HSE06 gives LiSr₃Y₃Sn₅O₁₈ (P2₁/m, monoclinic) a total magnetic moment per formula unit of 0.00 μB. r²SCAN predicts that KSrBi₂O₆ (I-42m, tetragonal) has a total magnetic moment per formula unit of 0.00 μB. r2SCAN+U gives Li₂CrV(P₂O₇)₂ (P1, triclinic) a total magnetic moment per formula unit of 5.00 μB. r2SCAN+rVV10 predicts that SrThPt₂ (Pmmn, orthorhombic) has a total magnetic moment per formula unit of 0.00 μB. r²SCAN predicts that Ga₅GeP₃S (C222₁, orthorhombic) has a total magnetic moment per formula unit of 0.00 μB. r²SCAN gives GdYCu₂O₂S₂ (P4mm, tetragonal) a total magnetic moment per formula unit of 0.00 μB. r²SCAN predicts that Sc2Fe3Si (P63/mmc) has a total magnetic moment per formula unit of 0.00 μB. r2SCAN+SOC gives Ti₃Ir (Fm-3m, cubic) (remark: not the ground state) a total magnetic moment per formula unit of 2.83 μB.